Calculated properties

## CoNi4 (#87)
PBEsol+DMFT results
electronic specific-heat coefficient γ: 136.60 mJ/(mol K²)

## SrRh2SiGe (P4/nmm)
PBEsol+DMFT results
electronic specific-heat coefficient γ: 5.875 mJ/(mol K²)

## Ti2Rh (I4/mmm)
PBEsol+DMFT results
electronic specific-heat coefficient γ: 3.672 mJ/(mol K²)
lab value: Ti2Rh (phase not stated): Sommerfeld coefficient 4.74 mJ/(mol K²) (low-temperature specific heat)

## inverse Heusler Ti2FeGa (F-43m)
PBEsol+DMFT results
electronic specific-heat coefficient γ: 21.612 mJ/(mol K²)